Simulation summary

[DFT-HSE06] zinc-blende CdTe, Na_Cd–V_Cd complex: metastable transition level above valence band (-1/-2) = 1.14 eV, metastable transition level below conduction band (-1/-2) = 0.38 eV, metastable transition level above valence band (-2/-3) = 1.08 eV, metastable transition level below conduction band (-2/-3) = 0.43 eV
[DFT-r2SCAN] zinc-blende ZnS (F-43m), Cl on S's site next to interstitial H (remark: Cl_S–H_i(+2) is lower with its parts further apart): metastable transition level above valence band (+2/+1) = 1.64 eV
[DFT-HSE06] ZrSiO4 (I41/amd), P_Si–P_Si complex: metastable transition level above valence band (+2/+1) = 5.59 eV, metastable transition level below conduction band (+2/+1) = 0.86 eV, metastable transition level above valence band (+1/0) = 5.14 eV, metastable transition level below conduction band (+1/0) = 1.32 eV, metastable transition level above valence band (0/-1) = 6.04 eV, metastable transition level below conduction band (0/-1) = 0.41 eV
[DFT-HSE06] ZB InP, C_P–Cd_In complex (remark: C_P–Cd_In(+2) can rearrange into a lower defect; the host may rearrange around C_P–Cd_In(+2); C_P–Cd_In can rearrange into a lower defect): metastable transition level above valence band (+2/+1) = 0.27 eV, metastable transition level below conduction band (+2/+1) = 1.08 eV
[DFT-r2SCAN] HfZrO4 (Pc), H_i, an ordered alloy: metastable transition level above valence band (+1/0) = 4.40 eV, metastable transition level above valence band (0/-1) = 1.99 eV
[DFT-HSE06] baddeleyite-type HfO2, S_O–Zr_Hf complex: metastable transition level above valence band (+5/+4) = 0.36 eV, metastable transition level below conduction band (+5/+4) = 5.33 eV, metastable transition level above valence band (+4/+3) = 1.98 eV, metastable transition level below conduction band (+4/+3) = 3.71 eV, metastable transition level above valence band (+3/+2) = 0.87 eV, metastable transition level below conduction band (+3/+2) = 4.82 eV
[DFT-r2SCAN] hexagonal La2O3, V_La–H_i complex: metastable transition level above valence band (-1/-2) = 0.27 eV, metastable transition level above valence band (-2/-3) = 4.25 eV, metastable transition level above valence band (-3/-4) = 2.47 eV
[DFT-r2SCAN] monoclinic ZrO2, C_O–Ca_Zr complex (remark: the host may rearrange around C_O–Ca_Zr(+1)): metastable transition level above valence band (+1/0) = 2.66 eV
[DFT-r2SCAN] wurtzite GaN (P63mc), F on N's site: metastable transition level above valence band (+2/+1) = 2.27 eV, metastable transition level above valence band (+1/0) = 1.91 eV
[DFT-r2SCAN] h-BN (P63/mmc), Al_B: metastable transition level above valence band (0/-1) = 4.56 eV
[DFT-r2SCAN] zinc-blende GaP, S_P–Te_P complex: metastable transition level above valence band (+2/+1) = 1.58 eV
[DFT-HSE06] C (Fd-3m), Al_C–C_i complex: metastable transition level above valence band (+1/0) = 1.03 eV, metastable transition level below conduction band (+1/0) = 4.27 eV
[DFT-r2SCAN] β-Si3N4, Si_N–Si_N complex: metastable transition level above valence band (+2/+1) = 0.71 eV, metastable transition level above valence band (+1/0) = 0.34 eV, metastable transition level above valence band (0/-1) = 4.69 eV, metastable transition level above valence band (-1/-2) = 3.94 eV
[DFT-HSE06] zinc-blende GaAs (F-43m), Ga on As's site next to Mg on Ga's site: metastable transition level above valence band (+3/+2) = 0.27 eV, metastable transition level below conduction band (+3/+2) = 1.08 eV
[DFT-HSE06] wurtzite AlN, B_Al–C_N complex (remark: B_Al–C_N(+3) has rearranged away from the named sites): metastable transition level above valence band (+4/+3) = 0.37 eV, metastable transition level below conduction band (+4/+3) = 5.23 eV
[DFT-HSE06] InGaZnO4 (P2/m), Mg on Zn's site next to N on O's site, an ordered alloy (remark: Mg_Zn–N_O(+4) has rearranged away from the named sites; Mg_Zn–N_O(+4) may not be converged): metastable transition level above valence band (+4/+3) = 1.14 eV, metastable transition level below conduction band (+4/+3) = 1.84 eV
[DFT-HSE06] rock-salt MgO, Ga_Mg–Ga_Mg complex: metastable transition level above valence band (+2/+1) = 5.49 eV, metastable transition level below conduction band (+2/+1) = 1.05 eV, metastable transition level above valence band (+1/0) = 5.02 eV, metastable transition level below conduction band (+1/0) = 1.52 eV, metastable transition level above valence band (0/-1) = 6.13 eV, metastable transition level below conduction band (0/-1) = 0.41 eV
[DFT-r2SCAN] quartz-type GeO2, P_Ge–V_O complex: metastable transition level above valence band (+2/+1) = 0.91 eV
[DFT-r2SCAN] Si2N2O (Cmc21), F on O's site next to O on N's site: metastable transition level above valence band (+2/+1) = 3.06 eV, metastable transition level above valence band (+1/0) = 0.69 eV, metastable transition level above valence band (0/-1) = 5.09 eV, metastable transition level above valence band (-1/-2) = 4.31 eV
[DFT-HSE06] beta-Ga2O3 (C2/m), Si on Ga's site next to interstitial O: metastable transition level above valence band (+1/0) = 3.32 eV, metastable transition level below conduction band (+1/0) = 0.87 eV, metastable transition level above valence band (0/-1) = 2.36 eV, metastable transition level below conduction band (0/-1) = 1.82 eV
[DFT-HSE06] bixbyite Y2O3, O_i–O_i complex (remark: O_i–O_i(-4) is lower with its parts further apart): metastable transition level above valence band (-3/-4) = 2.45 eV, metastable transition level below conduction band (-3/-4) = 3.21 eV
[DFT-HSE06] wurtzite BeO (P63mc), B on Be's site next to interstitial H: metastable transition level above valence band (+2/+1) = 5.26 eV, metastable transition level below conduction band (+2/+1) = 4.32 eV, metastable transition level above valence band (+1/0) = 3.76 eV, metastable transition level below conduction band (+1/0) = 5.81 eV, metastable transition level above valence band (0/-1) = 8.13 eV, metastable transition level below conduction band (0/-1) = 1.45 eV